Computed values

[r2SCAN+rVV10] tetragonal ordered YTe0.8Se0.2 (I4/mmm): nearest neighbours (Y–Se) = 2.74 Å, nearest neighbours (Y–Te) = 3.02 Å
[r2SCAN+rVV10] rhombohedral Y2RhTe (R3m): nearest neighbours (Y–Rh) = 2.77 Å, nearest neighbours (Y–Te) = 3.16 Å
[r²SCAN] monoclinic Zr2V2C3 (C2/m): nearest neighbours (V–C) = 1.99 Å, nearest neighbours (Zr–C) = 2.26 Å
[r²SCAN] cubic YHfRu2 (Fm-3m): nearest neighbours (Hf–Ru) = 2.86 Å, nearest neighbours (Y–Ru) = 2.86 Å
[r²SCAN] rhombohedral HfNb3Co8 (R3m): nearest neighbours (Co–Co) = 2.40 Å, nearest neighbours (Nb–Co) = 2.75 Å, nearest neighbours (Hf–Co) = 2.80 Å
[r²SCAN] monoclinic NiRh3Pt (C2/m): nearest neighbours (Rh–Rh) = 2.58 Å, nearest neighbours (Pt–Pt) = 2.62 Å, nearest neighbours (Ni–Rh) = 2.63 Å
[r²SCAN] monoclinic AgPdO2 (C2/m): nearest neighbours (Pd–O) = 2.01 Å, nearest neighbours (Ag–O) = 2.07 Å
[r²SCAN] orthorhombic Ti6MoIr5 (Cmmm): nearest neighbours (Ti–Ir) = 2.66 Å, nearest neighbours (Ti–Mo) = 2.66 Å
[r²SCAN] Sc2ZrRu3 (P-3m1): nearest neighbours (Zr–Ru) = 2.73 Å, nearest neighbours (Sc–Ru) = 2.75 Å
[r²SCAN] orthorhombic Ta6FeRu5 (Immm): nearest neighbours (Ta–Fe) = 2.65 Å, nearest neighbours (Ta–Ru) = 2.70 Å
[r²SCAN] LaSi3N5 (P212121): nearest neighbours (Si–N) = 1.68 Å, nearest neighbours (La–N) = 2.43 Å
[r²SCAN] monoclinic Pt6AgB3 (Cm): nearest neighbours (Pt–B) = 2.09 Å, nearest neighbours (Ag–B) = 2.63 Å
[r2SCAN+U] tetragonal CrSnO4 (I-4m2): nearest neighbours (Cr–O) = 1.93 Å, nearest neighbours (Sn–O) = 1.99 Å
[r²SCAN] tetragonal CaMnCoC2 (I-4m2): nearest neighbours (Co–C) = 1.94 Å, nearest neighbours (Mn–C) = 1.94 Å, nearest neighbours (Ca–C) = 2.94 Å
[r²SCAN] hexagonal Y3RhSn3Ge2 (P-62m): nearest neighbours (Rh–Sn) = 2.77 Å, nearest neighbours (Sn–Ge) = 2.89 Å, nearest neighbours (Y–Rh) = 3.03 Å
[r²SCAN] tetragonal BaMnPF (P4/nmm): nearest neighbours (Mn–P) = 2.48 Å, nearest neighbours (Ba–F) = 2.62 Å